Simulation summary

## BaY2Se3 (No. 164)
r2SCAN+rVV10 results
daylight transmittance of a 10 nm film: 88 %
width of the hyperbolic region: 0.00 eV
mean imaginary part of the interband dielectric function from 800 to 2500 nm: 12

## TlMo3Se3 (No. 176)
r2SCAN results
daylight transmittance of a 10 nm film: 28 %
width of the hyperbolic region: 0.36 eV
mean imaginary part of the interband dielectric function from 800 to 2500 nm: 0.78

## Mg2Ni2H5 (No. 123)
r2SCAN results
daylight transmittance of a 10 nm film: 36 %
width of the hyperbolic region: 0.09 eV
mean imaginary part of the interband dielectric function from 800 to 2500 nm: 9.0

## Sc4O5 (No. 87)
r2SCAN results
daylight transmittance of a 10 nm film: 84 %
width of the hyperbolic region: 0.00 eV
mean imaginary part of the interband dielectric function from 800 to 2500 nm: 5.9

## Y6Si2BiTe3 (No. 12)
r2SCAN+rVV10 results
daylight transmittance of a 10 nm film: 41 %
width of the hyperbolic region: 0.00 eV
mean imaginary part of the interband dielectric function from 800 to 2500 nm: 4.1

## TlMnTeO6 (No. 149)
r2SCAN results
daylight transmittance of a 10 nm film: 74 %
width of the hyperbolic region: 0.11 eV
mean imaginary part of the interband dielectric function from 800 to 2500 nm: 1.2

## SrMg2Pt3 (P6/mmm)
r2SCAN results
daylight transmittance of a 10 nm film: 36 %
width of the hyperbolic region: 0.00 eV
mean imaginary part of the interband dielectric function from 800 to 2500 nm: 24

## Y5As4Se (No. 71)
r2SCAN results
daylight transmittance of a 10 nm film: 46 %
width of the hyperbolic region: 0.00 eV
mean imaginary part of the interband dielectric function from 800 to 2500 nm: 1.1

## SnSb3 (Pmm2)
r2SCAN+rVV10 results
daylight transmittance of a 10 nm film: 12 %
width of the hyperbolic region: 0.00 eV
mean imaginary part of the interband dielectric function from 800 to 2500 nm: 58

## CuNiS2 (No. 31)
r2SCAN results
daylight transmittance of a 10 nm film: 36 %
width of the hyperbolic region: 0.08 eV
mean imaginary part of the interband dielectric function from 800 to 2500 nm: 29

## Ba2PdPaO6 (No. 123)
r2SCAN results
daylight transmittance of a 10 nm film: 88 %
width of the hyperbolic region: 0.89 eV
mean imaginary part of the interband dielectric function from 800 to 2500 nm: 3.4

## Cs3In2Cl7 (No. 139)
r2SCAN+rVV10 results
daylight transmittance of a 10 nm film: 99 %
width of the hyperbolic region: 0.35 eV
mean imaginary part of the interband dielectric function from 800 to 2500 nm: 2.1

## Sc4SnC2S (No. 187)
r2SCAN results
daylight transmittance of a 10 nm film: 36 %
width of the hyperbolic region: 0.42 eV
mean imaginary part of the interband dielectric function from 800 to 2500 nm: 6.6

## Ca3GaAlSi2 (Imm2)
r2SCAN results
daylight transmittance of a 10 nm film: 27 %
width of the hyperbolic region: 0.38 eV
mean imaginary part of the interband dielectric function from 800 to 2500 nm: 9.1

## Sc5O6 (C2/m)
r2SCAN results
daylight transmittance of a 10 nm film: 81 %
width of the hyperbolic region: 0.00 eV
mean imaginary part of the interband dielectric function from 800 to 2500 nm: 8.5

## InNb6Te3Se5 (No. 174)
r2SCAN results
daylight transmittance of a 10 nm film: 28 %
width of the hyperbolic region: 0.31 eV
mean imaginary part of the interband dielectric function from 800 to 2500 nm: 9.2